Hf2O(AsO4)2 [C2/m, No. 12] by r2SCAN -> n(Hf 5d) per atom summed over filled states 1.7, occupied Hf 5d band centre relative to the VBM -3.19 eV, n(As 4s) per atom summed over filled states 0.5, occupied As 4s band centre relative to the VBM -8.33 eV, n(As 4p) per atom summed over filled states 1.1, occupied As 4p band centre relative to the VBM -4.65 eV
Ti3Rh3Ge2Si [P-62m, No. 189] by r2SCAN -> n(Ge 4p) per atom summed over filled states 3.1, mean energy of the filled germanium 4p states measured from the Fermi level -3.70 eV, n(Si 3p) per atom summed over filled states 2.9, mean energy of the filled silicon 3p states measured from the Fermi level -4.23 eV
β-dizirconium oxide phosphate by r2SCAN -> n(Zr 4d) per atom summed over filled states 1.7, occupied Zr 4d band centre relative to the VBM -3.42 eV, n(P 3p) per atom summed over filled states 1.0, occupied P 3p band centre relative to the VBM -5.16 eV, n(O 2p) per atom summed over filled states 5.0, occupied O 2p band centre relative to the VBM -2.69 eV
CeAuSb2 [P4/nmm, No. 129] by r²SCAN+rVV10 -> n(Sb 5s) per atom summed over filled states 1.6, mean energy of the filled antimony 5s states measured from the Fermi level -9.41 eV, n(Sb 5p) per atom summed over filled states 3.4, mean energy of the filled antimony 5p states measured from the Fermi level -2.91 eV
YPuS3 [Pnma] by r2SCAN -> n(Y 4d) per atom summed over filled states 1.7, n(Pu 6d) per atom summed over filled states 2.1, n(Pu 5f) per atom summed over filled states 5.3, occupied Pu 5f band centre relative to the VBM -1.01 eV, n(S 3p) per atom summed over filled states 4.6, occupied S 3p band centre relative to the VBM -3.06 eV
LaYPd5Ga2 [P4/mmm] by r2SCAN -> n(La 5d) per atom summed over filled states 2.2, mean energy of the filled lanthanum 5d states measured from the Fermi level -3.03 eV, n(La 4f) per atom summed over filled states 0.2, mean energy of the filled lanthanum 4f states measured from the Fermi level -2.81 eV, n(Y 4d) per atom summed over filled states 1.7, mean energy of the filled yttrium 4d states measured from the Fermi level -2.79 eV
CaSnSe2F [P4/nmm] by r²SCAN+rVV10 -> n(Sn 5s) per atom summed over filled states 1.5, mean energy of the filled tin 5s states measured from the Fermi level -6.94 eV, n(Sn 5p) per atom summed over filled states 1.6, mean energy of the filled tin 5p states measured from the Fermi level -3.45 eV, n(Se 4p) per atom summed over filled states 4.7, mean energy of the filled selenium 4p states measured from the Fermi level -2.56 eV
La16Ni8O33 [I-4, No. 82] by r²SCAN+U -> n(La 5d) per atom summed over filled states 1.2, mean energy of the filled lanthanum 5d states measured from the Fermi level -3.45 eV, n(La 4f) per atom summed over filled states 0.2, mean energy of the filled lanthanum 4f states measured from the Fermi level -2.55 eV, n(Ni 3d) per atom summed over filled states 8.1, mean energy of the filled nickel 3d states measured from the Fermi level -3.73 eV
Y2SnGe [P21/m, No. 11] by r2SCAN -> n(Y 4d) per atom summed over filled states 2.1, mean energy of the filled yttrium 4d states measured from the Fermi level -2.02 eV, n(Sn 5s) per atom summed over filled states 1.3, mean energy of the filled tin 5s states measured from the Fermi level -7.73 eV, n(Sn 5p) per atom summed over filled states 2.9, mean energy of the filled tin 5p states measured from the Fermi level -2.60 eV
brannerite-type thorium titanate by r2SCAN -> n(O 2p) per atom summed over filled states 4.8, occupied O 2p band centre relative to the VBM -2.03 eV
NaAmO2 [I41/amd, No. 141] by r2SCAN -> n(Am 6d) per atom summed over filled states 1.3, mean energy of the filled americium 6d states measured from the Fermi level -4.59 eV, n(Am 5f) per atom summed over filled states 6.3, mean energy of the filled americium 5f states measured from the Fermi level -0.84 eV, n(O 2p) per atom summed over filled states 4.9, mean energy of the filled oxygen 2p states measured from the Fermi level -4.14 eV
C11H14N2O3Pt [P-1, No. 2] by r²SCAN+rVV10 -> n(N 2p) per atom summed over filled states 3.2, occupied N 2p band centre relative to the VBM -6.00 eV, n(H 1s) per atom summed over filled states 0.6, occupied H 1s band centre relative to the VBM -6.00 eV, n(Pt 5d) per atom summed over filled states 8.6, occupied Pt 5d band centre relative to the VBM -2.18 eV
BaPd2Ga5 [Immm, No. 71] by r2SCAN -> n(Ba 5p) per atom summed over filled states 5.9, mean energy of the filled barium 5p states measured from the Fermi level -13.42 eV, n(Pd 4d) per atom summed over filled states 9.2, mean energy of the filled palladium 4d states measured from the Fermi level -3.81 eV, n(Ga 4s) per atom summed over filled states 1.2, mean energy of the filled gallium 4s states measured from the Fermi level -6.18 eV
Pd6AlSb2 [P-62m, No. 189] by r2SCAN -> n(Pd 4d) per atom summed over filled states 9.4, mean energy of the filled palladium 4d states measured from the Fermi level -3.35 eV, n(Al 3p) per atom summed over filled states 2.1, mean energy of the filled aluminum 3p states measured from the Fermi level -3.98 eV, n(Sb 5s) per atom summed over filled states 1.6, mean energy of the filled antimony 5s states measured from the Fermi level -10.28 eV
K3Hg(NO2)4(NO3) [Pnma] by r2SCAN -> n(O 2p) per atom summed over filled states 4.5, occupied O 2p band centre relative to the VBM -3.98 eV
Ni4In3Ga2 [C2/m, No. 12] by r2SCAN -> n(Ga 4s) per atom summed over filled states 1.2, mean energy of the filled gallium 4s states measured from the Fermi level -6.75 eV, n(Ga 4p) per atom summed over filled states 2.3, mean energy of the filled gallium 4p states measured from the Fermi level -4.00 eV
V6CrAl [Amm2] by r2SCAN -> n(V 3d) per atom summed over filled states 4.0, mean energy of the filled vanadium 3d states measured from the Fermi level -1.42 eV, n(Cr 3d) per atom summed over filled states 5.2, mean energy of the filled chromium 3d states measured from the Fermi level -1.55 eV, n(Al 3p) per atom summed over filled states 2.6, mean energy of the filled aluminum 3p states measured from the Fermi level -2.76 eV
CsTi3O(PO4)(P2O7)2 [Cm, No. 8] by r2SCAN -> n(O 2p) per atom summed over filled states 5.0, occupied O 2p band centre relative to the VBM -2.83 eV
Fe9Ir3B4 [Pm, No. 6] by r2SCAN -> n(Fe 3d) per atom summed over filled states 6.7, mean energy of the filled iron 3d states measured from the Fermi level -2.99 eV, n(Ir 5d) per atom summed over filled states 7.9, mean energy of the filled iridium 5d states measured from the Fermi level -3.86 eV, n(B 2p) per atom summed over filled states 2.8, mean energy of the filled boron 2p states measured from the Fermi level -4.97 eV
Pd6CuGa2 [P42/mnm] by r2SCAN -> n(Pd 4d) per atom summed over filled states 9.4, mean energy of the filled palladium 4d states measured from the Fermi level -2.90 eV, n(Cu 3d) per atom summed over filled states 9.7, mean energy of the filled copper 3d states measured from the Fermi level -2.42 eV, n(Ga 4s) per atom summed over filled states 1.2, mean energy of the filled gallium 4s states measured from the Fermi level -7.12 eV
Y6Rh2AsTe3 [C2/m, No. 12] by r²SCAN+rVV10 -> n(As 4p) per atom summed over filled states 4.0, mean energy of the filled arsenic 4p states measured from the Fermi level -2.84 eV, n(Te 5s) per atom summed over filled states 1.7, mean energy of the filled tellurium 5s states measured from the Fermi level -11.98 eV, n(Te 5p) per atom summed over filled states 4.6, mean energy of the filled tellurium 5p states measured from the Fermi level -3.58 eV
Fr4Ag6S5 [P31m, No. 157] by r²SCAN+rVV10 -> n(Ag 4d) per atom summed over filled states 9.8, occupied Ag 4d band centre relative to the VBM -3.46 eV, n(S 3p) per atom summed over filled states 5.0, occupied S 3p band centre relative to the VBM -1.76 eV
Zr2Cu2Al [Cmmm, No. 65] by r2SCAN -> n(Zr 4d) per atom summed over filled states 3.2, mean energy of the filled zirconium 4d states measured from the Fermi level -1.96 eV, n(Cu 3d) per atom summed over filled states 9.6, mean energy of the filled copper 3d states measured from the Fermi level -3.53 eV, n(Al 3p) per atom summed over filled states 2.5, mean energy of the filled aluminum 3p states measured from the Fermi level -2.52 eV
Y2Ni3AuGa4 [P-4m2] by r2SCAN -> n(Ga 4s) per atom summed over filled states 1.2, mean energy of the filled gallium 4s states measured from the Fermi level -6.83 eV, n(Ga 4p) per atom summed over filled states 2.4, mean energy of the filled gallium 4p states measured from the Fermi level -3.03 eV